Calculated properties

compound & space group & functional & states at the Fermi level [per eV per atom] \\
\hline
CaPd$_{12}$Sn$_{3}$ & P4/mmm & r²SCAN & 0.39 \\
FeRu$_{4}$Ir$_{4}$ & I4/mmm & r²SCAN & 0.97 \\
Y5ScCu6 & Immm & r²SCAN & 0.54 \\
Pr5Bi3 & P63/mcm & r2SCAN+rVV10 & 0.83 \\
SrCaLa2Co & P4/mmm & r²SCAN & 0.80 \\
AgAu$_{4}$ & Immm & r²SCAN & 0.25 \\
TaPd & P4/nmm & r²SCAN & 0.48 \\
Ho$_{5}$Ni$_{2}$Sb & I4/mcm & r²SCAN & 0.76 \\